Computed values

## triclinic Fe$_2$V$_2$O$_3$F$_9$ in No. 1
r2SCAN results
remark: another spin order may be lower
net magnetic moment: 0.93 μB/formula unit

## CrPSe2S2 in C2/m
r²SCAN+rVV10 results
net moment: 0.00 μB per formula unit

## hexagonal InBiO$_2$ in No. 194
r2SCAN results
total magnetic moment per formula unit: 0.00 μB

## rhombohedral Zn$_2$P$_2$Se$_6$ in No. 148
vdW-DF3-opt2 results
net moment per formula unit: 0.00 μB

## rock-salt PbTe
r2SCAN results
net moment: 0.00 μB/formula unit

## monoclinic CuYSe$_2$ in No. 14
r2SCAN results
net magnetic moment: 0.00 μB per formula unit

## orthorhombic ZnAuCe in No. 62
r2SCAN results
remark: the magnetic order is undecided
net magnetic moment: 0.00 μB per formula unit

## tetragonal Ni$_2$Nd$_3$B$_2$N$_3$ in No. 139
r2SCAN results
remark: 4f moments left out
total magnetic moment per formula unit: 0.00 μB

## tetragonal Zn$_3$Rh$_4$W in No. 123
r2SCAN results
total spin moment: 0.00 μB/formula unit

## tetragonal TcNb$_2$Se in No. 129
r2SCAN results
net moment per formula unit: 0.00 μB

## alpha-BeSO$_4$
r²SCAN+rVV10 results
net moment: 0.00 μB per formula unit

## orthorhombic CoMgCa$_2$S$_4$ in No. 25
r2SCAN results
remark: another spin order may be lower
total spin moment: 2.31 μB per formula unit

## orthorhombic Ga$_2$IrOsTh$_3$ in No. 44
r2SCAN results
magnetic moment: 0.00 μB/formula unit

## ZrNbB2S in P3m1
r2SCAN results
total magnetic moment per formula unit: 0.00 μB

## trigonal Ta$_8$RbC$_4$Se$_8$ in No. 164
r2SCAN results
total spin moment per formula unit: 0.00 μB

## tetragonal MnZnMg$_6$O$_8$ in No. 123
r²SCAN+U results
net moment per formula unit: 0.00 μB

## C14 Laves phase Na$_2$K
r2SCAN results
total spin moment: 0.00 μB per formula unit

## monoclinic Ni$_7$Pd in No. 10
PBEsol results
remark: another spin order may be lower
net moment: 4.7 μB per formula unit

## Pd3As in I-4
r2SCAN results
total spin moment: 0.00 μB per formula unit

## trigonal Al$_2$Au$_2$Ta$_2$C in No. 164
r2SCAN results
net moment per formula unit: 0.00 μB

## tetragonal VGdO$_4$ in No. 125
optB88-vdW+U+SOC results
remark: other calculations of this phase find no net moment
magnetic moment: 6.95 μB/formula unit

## trigonal Ta$_2$PbBa$_3$O$_9$ in No. 164
r2SCAN results
net moment per formula unit: 0.00 μB

## rutile VO$_2$ in No. 136
rev-vdW-DF2 results
net magnetic moment: 1.00 μB/formula unit

## Tl2Ba2Pb3F12 in C2/m
r2SCAN results
magnetic moment: 0.00 μB per formula unit